Computed values

Compound	Symmetry	Functional	Remark	Result
Pt₈Ni₂ZnHg	I4/mmm, No. 139	optB88-vdW	another spin order may be lower	total magnetic moment 2.84 μB per formula unit
Cu₂ZnO₄	I4₁/amd, No. 141	DFT-r2SCAN	-	total magnetic moment per formula unit 0.00 μB